Simulation summary

CaMgAl (P-62m)
functional: r²SCAN
total magnetic moment per formula unit: 0.00 μB

Fe$_{2}$CoNi (Cm)
functional: DFT-LDA
remark: another spin order may be lower
total magnetic moment per formula unit: 7.32 μB

MnFe$_{4}$F$_{15}$ (C2/c)
functional: r2SCAN+U
total magnetic moment per formula unit: 0.00 μB

Zn$_{2}$SnS$_{4}$ (I-4)
functional: r²SCAN
total magnetic moment per formula unit: 0.00 μB

PtOF2 (Cmc21)
functional: r2SCAN+rVV10
total magnetic moment per formula unit: 0.00 μB

Mn$_{2}$RuGa (P4/mmm)
functional: GGA-PBEsol
remark: not the ground state
total magnetic moment per formula unit: 4.69 μB

KNiRhCl$_{6}$ (P312)
functional: rMGGAC
remark: another spin order may be lower
total magnetic moment per formula unit: 2.00 μB

FeGa$_{2}$Se$_{4}$ (I-42m)
functional: GGA-PBE
remark: other calculations of this phase find no net moment
total magnetic moment per formula unit: 4.00 μB

Y2FeAl3 (R-3m)
functional: LDA (VWN)
total magnetic moment per formula unit: 1.87 μB

RbCu3Al4O8 (R-3m)
functional: r²SCAN
total magnetic moment per formula unit: 0.00 μB

EuBi2O4Cl (P4/mmm)
functional: GGA-PBE
total magnetic moment per formula unit: 0.00 μB

KMg2NiH8 (P-3m1)
functional: GGA-PBE
total magnetic moment per formula unit: 0.00 μB

FeCo$_{3}$Pd$_{2}$ (P3m1)
functional: r²SCAN
remark: another spin order may be lower
total magnetic moment per formula unit: 9.35 μB

OsSi (osmium monosilicide) (Pm-3m)
functional: r²SCAN
total magnetic moment per formula unit: 0.00 μB

Ti$_{3}$AsS$_{3}$ (P6$_{3}$/m)
functional: r²SCAN
remark: the magnetic order is undecided
total magnetic moment per formula unit: 0.00 μB

VMnFeSi (F-43m)
functional: r²SCAN
total magnetic moment per formula unit: 0.00 μB

KHg2 (Imma)
functional: r²SCAN
total magnetic moment per formula unit: 0.00 μB

CoMn$_{3}$Te$_{4}$ (I-42m)
functional: r2SCAN+rVV10
total magnetic moment per formula unit: 2.0 μB

TiMoCo$_{2}$Si$_{2}$ (I-42d)
functional: r2SCAN+rVV10
total magnetic moment per formula unit: 0.00 μB

Sr$_{2}$SbF (C2/m)
functional: r²SCAN
total magnetic moment per formula unit: 0.00 μB

TlPb$_{6}$BiNiSi$_{6}$O$_{21}$ (R3c)
functional: r²SCAN
remark: the magnetic order is undecided
total magnetic moment per formula unit: 2.00 μB

TlNdO$_{2}$ (Fd-3m)
functional: r2SCAN+rVV10
remark: 4f moments left out
total magnetic moment per formula unit: 0.00 μB

NpAsTe (P4/nmm)
functional: GGA-PBEsol
remark: other calculations of this phase find no net moment
total magnetic moment per formula unit: 3.56 μB

PdBe$_{2}$B (P-3m1)
functional: r²SCAN
total magnetic moment per formula unit: 0.00 μB